Calculated properties

- ScFBrI in R3m: vdW-DF-C09 unit cell volume (hexagonal axes) 265.0 Å³, number of formula units Z 3
- Si4CGe3 in P3m1: DFT-r2SCAN unit cell volume (8 atoms) 147.7 Å³
- CsLiPu2F8 in P2/m: DFT-r2SCAN unit cell volume (12 atoms) 206.0 Å³
- ScHfCo4 in F-43m: DFT-PBEsol unit cell volume 306.6 Å³, number of atoms in the cell 24, volume per atom 12.78 Å³
- Al2SiO4F2 in Pnma: DFT-r2SCAN unit cell volume (Z = 4) 343.4 Å³
- FeSiS3 in R3c: DFT-r2SCAN unit cell volume (hexagonal axes) 446.7 Å³, number of atoms in the cell 30, volume per atom 14.89 Å³
- Rb2MoS4 in Pnma: DFT-r2SCAN unit cell volume 863.0 Å³, number of atoms in the cell 28
- ordered AuIn1.25Ga0.75 in P-43m: DFT-r2SCAN unit cell volume 265.3 Å³, number of atoms in the cell 12
- HgCd7S6Te2 in P3m1: PBE+D3(BJ) unit cell volume (16 atoms) 432.2 Å³
- GdScSi in I4/mmm: DFT-r2SCAN unit cell volume (12 atoms) 278.5 Å³
- Ca2HgO2Cl2 in C2/m: DFT-r2SCAN unit cell volume (14 atoms) 290.5 Å³, volume per atom 20.75 Å³
- TiW4Ru5 in P4/mmm: PET-MAD-S 1.6 (machine-learned potential) unit cell volume 147.1 Å³, number of atoms in the cell 10, volume per atom 14.71 Å³
- HfTe2O5F2 in Cmme: HSE06+D3 unit cell volume (Z = 4) 630.4 Å³
- Sc2ZnS in Cmcm: r2SCAN+rVV10 unit cell volume 292.6 Å³, number of formula units Z 4
- NbCr3Al2C2 in P3m1: PET-MAD-S 1.6 (machine-learned potential) unit cell volume 95.21 Å³, number of atoms in the cell 8
- CrS2 in Pnnm: DFT-PBE unit cell volume 86.52 Å³, number of atoms in the cell 6, volume per atom 14.42 Å³
- RbCd4As3 in R-3m: r2SCAN+rVV10 unit cell volume (hexagonal axes, 24 atoms) 641.8 Å³
- KCuMnSe3 in P21/m: DFT-r2SCAN unit cell volume (12 atoms) 279.7 Å³, volume per atom 23.31 Å³
- Co3Rh5 in P4/mmm: DFT-r2SCAN unit cell volume 103.6 Å³, number of atoms in the cell 8
- Ba2Cu2Cd2Te5 in C2/m: SevenNet-0 (machine-learned potential) unit cell volume 719.2 Å³, number of atoms in the cell 22
- NiMn2F6 in R3: r2SCAN+U unit cell volume (hexagonal axes, Z = 3) 364.0 Å³
- AlSb in Cmcm: DFT-PBEsol unit cell volume (24 atoms) 540.9 Å³
- ThMg2TlP2N in P4/nmm: r2SCAN+rVV10 unit cell volume 296.8 Å³, number of atoms in the cell 14
- NaZnP in P63/mmc: HSEsol unit cell volume 118.2 Å³, number of formula units Z 2, volume per atom 19.70 Å³
- VTiTaC3 in C2: DFT-r2SCAN unit cell volume (12 atoms) 121.2 Å³, volume per atom 10.10 Å³
- ZrMoSi in Pnma: DFT-r2SCAN unit cell volume (12 atoms) 202.3 Å³
- PuNbO4 in C2/c: DFT-HSE06 unit cell volume (24 atoms) 316.3 Å³, volume per atom 13.18 Å³
- Al3N2As in Cmc21: DFT-r2SCAN unit cell volume (Z = 4) 321.7 Å³
- CaSr2Br6 in R-3m: rVV10 unit cell volume (hexagonal axes) 945.0 Å³, number of atoms in the cell 27
- Ni2InCrO5 in Cmcm: PBE+U unit cell volume (36 atoms) 448.2 Å³, volume per atom 12.45 Å³
- CsGeI3 in R3m: vdW-DF-cx unit cell volume (hexagonal axes) 618.4 Å³, number of formula units Z 3
- K3CeF7 in Pmn21: r2SCAN+U unit cell volume (Z = 2) 388.1 Å³